Calculated properties

Within MACE-MPA-0 (machine-learned potential), LaGaSe₂ (Pm) is found to have a volume of the unit cell (Z = 1) of 101.2 Å³.
rubidium magnesium trifluoride (R-3) was studied in r²SCANh, where its volume of the unit cell (hexagonal axes, 30 atoms) equals 474.0 Å³.
Within r²SCAN+rVV10, Sr4P (Pm-3m) is found to have a volume of the unit cell (Z = 1) of 224.8 Å³.
Within r²SCAN+U, Ba₃Fe₂Ga₂Al₂O₁₂ (P2₁) is found to have a volume of the unit cell (42 atoms) of 658.1 Å³.
Within GGA-PBEsol, Y₇AlN₈ (Cm) is found to have a volume of the unit cell (Z = 2) of 512.7 Å³ and a volume per atom of 16.02 Å³.
H₄SnNBr₃ (R3) was studied in PBEsol+D3(BJ) (remark: doubtful: it relaxed to a cell whose proportions differ from the given one's by over 8%), where its volume of the unit cell (hexagonal axes) equals 537.3 Å³ and its number of formula units Z equals 3.
Within GGA-PBEsol, Ni2AuCu3 (P4/mmm) is found to have a volume of the unit cell (Z = 1) of 71.53 Å³.
Within r²SCAN, rubidium disilicate (P2₁/c) is found to have a volume of the unit cell (Z = 8) of 1248 Å³ and a volume per atom of 17.33 Å³.
Within r²SCAN+rVV10, Sr₉Bi₂Te₆ (P-31m) is found to have a volume of the unit cell (Z = 1) of 686.1 Å³ and a volume per atom of 40.36 Å³.
Ba₂CaH₆ (P-6m2) was studied in r²SCAN+rVV10, where its volume of the unit cell equals 139.5 Å³, its number of atoms in the cell equals 9 and its volume per atom equals 15.50 Å³.
wolframite nickel(II) tungstate was studied in GGA-PBEsol (remark: not the ground state), where its volume of the unit cell equals 124.7 Å³, its number of formula units Z equals 2 and its volume per atom equals 10.39 Å³.
Within MACE-MPA-0 (machine-learned potential), MgLa₂FeSe₃S₃ (R3) is found to have a volume of the unit cell (hexagonal axes, Z = 3) of 672.3 Å³.
ScNiC₂ (Amm2) was studied in SevenNet-l3i5 (machine-learned potential), where its volume of the unit cell (8 atoms) equals 85.65 Å³.
Co₈Ag (I4/mmm) was studied in PET-OMat-S (machine-learned potential), where its volume of the unit cell equals 212.4 Å³, its number of formula units Z equals 2 and its volume per atom equals 11.80 Å³.
ThIn3 (Pm-3m) was studied in r²SCAN, where its volume of the unit cell equals 105.4 Å³ and its number of formula units Z equals 1.
Na₃OsN₂ (P2₁/c) was studied in r²SCAN, where its volume of the unit cell (24 atoms) equals 404.9 Å³.
Within r²SCAN, anatase TiO2 (I41/amd) is found to have a volume of the unit cell (Z = 4) of 136.8 Å³.
Within GGA-PBE, ordered NaCl₀.₅Br₀.₅ (R-3m) is found to have a volume of the unit cell (hexagonal axes) of 301.7 Å³ and a number of atoms in the cell of 12.
Fr₂K₃I₂Br₃ (C2/m) was studied in r²SCAN+SOC, where its volume of the unit cell (20 atoms) equals 929.3 Å³.
vanadia (P4/n) was studied in r²SCAN, where its volume of the unit cell equals 179.1 Å³ and its number of formula units Z equals 2.
Sc2Zr2GeSi2Se (Cmcm) was studied in r²SCAN, where its volume of the unit cell (Z = 4) equals 595.8 Å³.
In₇Pb₅ (Pmm2) was studied in r²SCAN+SOC, where its volume of the unit cell equals 343.6 Å³ and its number of atoms in the cell equals 12.
AlGaAs₂O₈ (I-4m2) was studied in r²SCAN+D3(BJ), where its volume of the unit cell equals 240.0 Å³, its number of atoms in the cell equals 24 and its volume per atom equals 10.00 Å³.
CdAl₄SbAsP₂Se (Pm) was studied in HSE, where its volume of the unit cell equals 479.1 Å³, its number of atoms in the cell equals 20 and its volume per atom equals 23.96 Å³.
Within GGA-PBEsol, platinum diarsenide (Pa-3) is found to have a volume of the unit cell of 214.2 Å³ and a number of atoms in the cell of 12.
La₂Tl (I4/mmm) was studied in GGA-PBE, where its volume of the unit cell (Z = 2) equals 190.5 Å³ and its volume per atom equals 31.75 Å³.
Within GGA-PBEsol, Li2BiNbO6 (R-3) is found to have a volume of the unit cell (hexagonal axes) of 336.6 Å³ and a number of atoms in the cell of 30.
Within HSE03, La₃Tl₂Al (C2/m) is found to have a volume of the unit cell (Z = 2) of 364.1 Å³.
TaNbV₂N₄ (Pmm2) was studied in PET-OMat-S (machine-learned potential), where its volume of the unit cell (8 atoms) equals 79.16 Å³.
CaTaNO₂ (I4/mcm) was studied in r²SCAN+D3(BJ), where its volume of the unit cell equals 240.7 Å³, its number of atoms in the cell equals 20 and its volume per atom equals 12.04 Å³.
Sc₂NiGe (P2₁/m) was studied in GGA-PBE, where its volume of the unit cell equals 144.5 Å³ and its number of atoms in the cell equals 8.
Within r²SCAN, BaSrGdBiO₆ (P-1) is found to have a volume of the unit cell of 313.8 Å³, a number of atoms in the cell of 20 and a volume per atom of 15.69 Å³.